DFT results

DFT-PBEsol gives half-Heusler HfNiSn a Poisson's ratio (Voigt–Reuss–Hill average) of 0.248, a polycrystalline longitudinal sound velocity of 4.840 km/s, a shear sound speed (polycrystalline) of 2.800 km/s and a θ$_D$^el of 351.1 K. In experiments on it, the Poisson's ratio is 0.223 (half-Heusler, polycrystal, hot-pressed). DFT-PBEsol gives CsCl-type CsBr [Pm-3m] a Poisson's ratio (Voigt–Reuss–Hill average) of 0.250, a polycrystalline longitudinal sound velocity of 2.490 km/s, a shear sound speed (polycrystalline) of 1.437 km/s and a θ$_D$^el of 140.9 K. Measurements on it find a Poisson's ratio of 0.266 (CsCl structure, 293 K, Hill average of single-crystal constants, ultrasonic pulse), a longitudinal speed of sound of 2.478 km/s (CsCl type, single crystal, 298 K, Hill average of single-crystal constants, ultrasonic pulse), a transverse speed of sound of 1.408 km/s (CsCl type, single crystal, 298 K, Hill average of single-crystal constants, ultrasonic pulse) and a Debye temperature of 130 K (CsCl type, calorimetric).